DFT results

r2SCAN predicts that tetragonal PdRh₂Pt (space group I-4m2, No. 119) has a volume of the unit cell (Z = 2) of 115.0 Å³.
PBE predicts that hexagonal Cu₃Sn (space group P6₃/mmc, No. 194) has a volume of the unit cell (Z = 2) of 120.6 Å³ and a volume per atom of 15.08 Å³.
EAM (force field) gives monoclinic Fe₅Co₂ (space group C2/m, No. 12) a volume of the unit cell of 161.1 Å³ and a number of atoms in the cell of 14.
PBEsol gives orthorhombic RbNa₂Bi (space group Pmmn, No. 59) a volume of the unit cell of 300.6 Å³ and a number of atoms in the cell of 8.